Calculated properties

formula  symmetry  system  theory  remark  lattice thermal conductivity along b at 300 K by the Boltzmann equation in r2SCAN, with one element's mass changed [W/(m K)]  lattice thermal conductivity along c at 300 K by the Boltzmann equation in r2SCAN, with one element's mass changed [W/(m K)]  mean lattice thermal conductivity in grains of 20 nm at 300 K by the Boltzmann equation in r2SCAN, with one element's mass changed [W/(m K)]
yttrium gallium telluride (Y3GaTe2)  C2/m  temperature: 300, grain: 20, mass of: Y, mass: 18.0  Boltzmann equation in r²SCAN, with Y's mass set to 18  without scattering by electrons; metallic, and in good metals electrons carry most of the heat; the lattice part leaves out scattering by electrons, so may be too high  10.17  11.42  2.84